Crystal	Symmetry	System	Method	Remark	Result
RuCo2Al3	P4/mmm	-	PET-OMAD-S (machine-learned potential)	-	lowest ω_opt(Γ) (< 0 if imaginary) 144.8 cm^-1; mean linear thermal expansivity at 300 K 8.943 ppm/°C; thermodynamic Grüneisen parameter γth at 300 K 1.658; heat capacity Cp at 300 K 132.12 J/(mol K); S at 298.15 K 134.28 J/(mol K)
Pt2NiZn	I4/mmm, no. 139	-	PBEsol+DMFT	-	electronic specific heat coefficient Cel/T 24.216 mJ/(mol K²)
Ni3RhGa4	I4/mmm, no. 139	-	r2SCAN	-	ΔE_hull 60 meV per atom; E_coh 4.27 eV/atom; DOS at the Fermi level 0.46 per eV per atom; bare linear specific-heat coefficient γb 8.56 mJ/(mol K²); crystallographic density Dx 9.32 g/cc
Hf2V2C3	C2/m, no. 12	(001)-oriented surface, 14.9 Å thick film	PBEsol+DMFT	-	electronic specific heat coefficient Cel/T 12.593 mJ/(mol K²)
MoSi2-type Zr2Pd	I4/mmm, no. 139	-	PBEsol+DMFT	-	electronic specific heat coefficient Cel/T 5.388 mJ/(mol K²)
Zr2FeSi3	P63/mmc, no. 194	-	PBEsol+DMFT	-	electronic specific heat coefficient Cel/T 11.976 mJ/(mol K²)
NbMo4Co	F-43m, no. 216	-	PBEsol+DMFT	not the ground state	electronic specific heat coefficient Cel/T 23.826 mJ/(mol K²)
VNbCN	I41md, no. 109	-	PBEsol+DMFT	-	electronic specific heat coefficient Cel/T 10.216 mJ/(mol K²)